Simulation summary

Ti2Ba2Te5 in P2_1/m, #11 | r2SCAN | heat of formation -1.3 eV/atom
Al6Ge5 in R-3c, #167 | r2SCAN+rVV10 | heat of formation 0.0 eV/atom
CdZnSnSb2Te in P3m1 | r2SCAN+rVV10 | heat of formation -0.2 eV/atom
Th4TiGe4MoN14 in P-4, #81 | HSE06 | heat of formation -0.9 eV/atom
Au3CoTi8 in P4/mmm, #123 | r2SCAN | heat of formation -0.3 eV/atom
Bi2SnAgRb in P-3m1, #164 | r2SCAN | heat of formation -0.2 eV/atom
A15 SnZr3 | PBEsol | heat of formation -0.4 eV/atom
Sn2GeN4 in Imma, #74 | LDA (remark: doubtful: it includes the strain energy of another functional's geometry) | heat of formation -0.1 eV/atom
Pb3BiP3O12 in Cc, #9 | BEEF-vdW | heat of formation -1.9 eV/atom
SnTlSe3 in P-1, #2 | r2SCAN+rVV10 | heat of formation -0.4 eV/atom
InMg7 in Fm-3m, #225 | r2SCAN | heat of formation 0.0 eV/atom
AuPdPt2Mg4 in R-3m, #166 | PET-OMat-S (machine-learned potential) | heat of formation -0.8 eV/atom
ZrPt2S4Se2 in P3m1 | r2SCAN+rVV10 | heat of formation -0.9 eV/atom
tin ditelluride in I4/mcm, #140 | PBEsol | heat of formation -0.1 eV/atom
Sn2Nb5Ti in P-4m2, #115 | r2SCAN | heat of formation -0.2 eV/atom
Zr2CAs in P63/mmc | HSE06 | heat of formation -1.2 eV/atom
Al2IrSc8 in Immm, #71 | r2SCAN | heat of formation -0.4 eV/atom
SnCd3Te3S in Cm, #8 | PET-OMAD-S (machine-learned potential) | heat of formation -0.3 eV/atom
Sb2O2Se in Immm, #71 | PBEsol+D3(BJ) | heat of formation -0.7 eV/atom
BiPt2Sb in Pbcm, #57 | r2SCAN+rVV10 | heat of formation -0.4 eV/atom
orthorhombic VCaO3 | r2SCAN+U | heat of formation -2.9 eV/atom
HfTi2InB in P4/mmm | r2SCAN | heat of formation -0.5 eV/atom
Ag5SbPON in P-1, #2 | r2SCAN+rVV10 | heat of formation -0.4 eV/atom
CuAuLu2Ge2 in P3m1, #156 | HSE06 (remark: doubtful: it includes the strain energy of another functional's geometry) | heat of formation -0.8 eV/atom
In3Al3N3P2As in P1, #1 | r2SCAN | heat of formation -0.5 eV/atom
Zn2Pd2LaBa in P-3m1, #164 | r2SCAN | heat of formation -0.6 eV/atom
HgRbF3 in Pnma, #62 | HSE06 | heat of formation -2.1 eV/atom
cubic TlAgCs2Cl6 | PBEsol | heat of formation -1.3 eV/atom
ZnAu2Al in P63/mmc | LDA | heat of formation -0.3 eV/atom
WVS3Se in P3m1, #156 | rVV10 | heat of formation -0.8 eV/atom
Au4YP2F in Cmmm, #65 | r2SCAN+rVV10 | heat of formation -0.8 eV/atom
Li3Ce2AgSe6 in C2/m | r2SCAN | heat of formation -1.5 eV/atom